Formula & Symmetry & Method & Result \\
\hline
monoclinic MoHS & P2_1/m & r²SCAN+rVV10 & unscreened Drude plasma energy 3.05 eV; minimum unscreened plasma energy over polarizations 0.93 eV; lowest plasmon excitation energy 21.84 eV; interband absorption onset energy 0.48 eV; solar energy absorption of an opaque layer 65 %; luminous transmittance of a 10 nm thick film 51 % \\
La4Rh2In5 & P2/m & r2SCAN & unscreened Drude plasma energy 3.35 eV; minimum unscreened plasma energy over polarizations 2.90 eV; lowest plasmon excitation energy 11.87 eV; −ε1/ε2 at 633 nm 0.36; solar energy absorption of an opaque layer 39 %; luminous transmittance of a 10 nm thick film 29 % \\
tetragonal WFe2Ir & I-4m2 & r2SCAN & unscreened Drude plasma energy 4.45 eV; solar energy absorption of an opaque layer 40 %; luminous transmittance of a 10 nm thick film 14 %; width of the hyperbolic region 0.00 eV; avg. Im ε_inter for λ from 800 to 2500 nm 40 \\
Zn2Ga6Sn & P4/mmm & r2SCAN & unscreened Drude plasma energy 9.60 eV; minimum unscreened plasma energy over polarizations 8.28 eV; lowest plasmon excitation energy 13.48 eV; −ε1/ε2 at 633 nm 2.1; solar energy absorption of an opaque layer 10 %; luminous transmittance of a 10 nm thick film 9 % \\
tetragonal SrMgRhSn2 & P4/nmm & r2SCAN & unscreened Drude plasma energy 4.32 eV; minimum unscreened plasma energy over polarizations 3.40 eV; lowest plasmon excitation energy 11.83 eV; −ε1/ε2 at 633 nm 0.01; solar energy absorption of an opaque layer 44 %; luminous transmittance of a 10 nm thick film 30 % \\
tetragonal MgRh3Ga2 & P4/mmm & r2SCAN & unscreened Drude plasma energy 4.90 eV; minimum unscreened plasma energy over polarizations 4.32 eV; lowest plasmon excitation energy 18.89 eV; solar energy absorption of an opaque layer 45 %; luminous transmittance of a 10 nm thick film 26 %; width of the hyperbolic region 0.00 eV \\
tetragonal V2Ru3In & P4/mmm & r2SCAN & unscreened Drude plasma energy 3.32 eV; minimum unscreened plasma energy over polarizations 1.50 eV; lowest plasmon excitation energy 13.09 eV; solar energy absorption of an opaque layer 39 %; luminous transmittance of a 10 nm thick film 10 %; width of the hyperbolic region 0.00 eV \\
ZnAs & Imm2 & r2SCAN & unscreened Drude plasma energy 5.60 eV; minimum unscreened plasma energy over polarizations 1.76 eV; lowest plasmon excitation energy 15.07 eV; solar energy absorption of an opaque layer 51 %; width of the hyperbolic region 2.08 eV \\
orthorhombic CaLaMg4Pt2 & Amm2 & r2SCAN & unscreened Drude plasma energy 3.24 eV; minimum unscreened plasma energy over polarizations 2.29 eV; lowest plasmon excitation energy 10.86 eV; −ε1/ε2 at 633 nm 0.46; solar energy absorption of an opaque layer 37 %; luminous transmittance of a 10 nm thick film 33 % \\
YPdZn4 & F-43m & r2SCAN & unscreened Drude plasma energy 3.73 eV; lowest plasmon excitation energy 12.61 eV; −ε1/ε2 at 633 nm 0.14; solar energy absorption of an opaque layer 42 %; luminous transmittance of a 10 nm thick film 17 %; avg. Im ε_inter for λ from 800 to 2500 nm 24 \\
PtCu2Sn4 & R-3m & r2SCAN & unscreened Drude plasma energy 6.93 eV; minimum unscreened plasma energy over polarizations 6.53 eV; lowest plasmon excitation energy 14.29 eV; −ε1/ε2 at 633 nm 0.45; solar energy absorption of an opaque layer 28 %; luminous transmittance of a 10 nm thick film 16 % \\
orthorhombic TaMoPt6 & Pmm2 & r2SCAN & unscreened Drude plasma energy 3.34 eV; minimum unscreened plasma energy over polarizations 1.96 eV; solar energy absorption of an opaque layer 39 %; luminous transmittance of a 10 nm thick film 13 %; width of the hyperbolic region 0.00 eV; avg. Im ε_inter for λ from 800 to 2500 nm 42 \\
orthorhombic La3Ag3Al8 & Immm & r2SCAN & unscreened Drude plasma energy 2.21 eV; minimum unscreened plasma energy over polarizations 1.97 eV; lowest plasmon excitation energy 13.24 eV; solar energy absorption of an opaque layer 39 %; luminous transmittance of a 10 nm thick film 15 %; width of the hyperbolic region 0.00 eV \\
hexagonal Li2Pd & P6/mmm & r2SCAN & unscreened Drude plasma energy 6.07 eV; minimum unscreened plasma energy over polarizations 4.65 eV; lowest plasmon excitation energy 7.03 eV; interband absorption onset energy 1.10 eV; solar energy absorption of an opaque layer 36 %; luminous transmittance of a 10 nm thick film 26 % \\
WMnCoIr & Pmmm & r2SCAN & unscreened Drude plasma energy 5.14 eV; minimum unscreened plasma energy over polarizations 4.84 eV; lowest plasmon excitation energy 15.91 eV; solar energy absorption of an opaque layer 37 %; luminous transmittance of a 10 nm thick film 10 %; width of the hyperbolic region 0.00 eV \\
cubic Ba2ScTeO6 & Fm-3m & r2SCAN & unscreened Drude plasma energy 2.42 eV; lowest plasmon excitation energy 1.11 eV; interband absorption onset energy 3.23 eV; spectral width of the transmission window above the plasmon 2.12 eV; solar energy absorption of an opaque layer 79 %; luminous transmittance of a 10 nm thick film 97 % \\